Simulation summary

When HfNF (space group R-3m, no. 166) is calculated with DFT-r2SCAN, the cohesion energy calculated with SO coupling is 6.69 eV per atom.

We ran DFT-r2SCAN on TiMnIrAl (space group I-4m2, no. 119) and found that its cohesion energy calculated with SO coupling is 5.20 eV per atom.

We ran r2SCAN+rVV10 on WCl6 (space group R-3) and found that its cohesion energy calculated with SO coupling is 3.35 eV per atom.

We ran DFT-r2SCAN on Rb2HfSi2O7 (space group P21/m, no. 11) and found that its cohesion energy calculated with SO coupling is 6.12 eV per atom.

When K4OsO5 (space group C2, no. 5) is calculated with DFT-r2SCAN, the cohesion energy calculated with SO coupling is 4.08 eV per atom.

When C9H11Cl3N6Pt (space group P21/m, no. 11) is calculated with r2SCAN+rVV10, the cohesion energy calculated with SO coupling is 4.54 eV per atom.

We ran r2SCAN+rVV10 on C13H14ClN3O3Pt (space group P-1, no. 2) and found that its cohesion energy calculated with SO coupling is 4.87 eV per atom.